According to r2SCAN, MnS [I-4m2] has a total magnetic moment of 0.00 μB per formula unit.
At the rVV10 level, FeV2TeSe5 [Cm] (remark: another spin order may be lower) shows a total magnetic moment of 2.05 μB per formula unit.